Computed values

Within r2SCAN+rVV10, monoclinic Ba₂MgGa₂As₄ (space group #12) is found to have a band gap pressure coefficient of -3.4 meV/GPa, a computed band-gap deformation potential dE_g/d ln V of 0.16 eV, a computed derivative of the smallest direct gap with respect to ln V of -1.06 eV and a bulk modulus of elasticity of 48.2 GPa.
SrLa2O4 (space group Fd-3m) was studied in r²SCAN, where its band gap pressure coefficient equals 45.2 meV/GPa, its computed band-gap deformation potential dE_g/d ln V equals -4.28 eV, its computed derivative of the smallest direct gap with respect to ln V equals -4.28 eV and its bulk modulus of elasticity equals 94.7 GPa.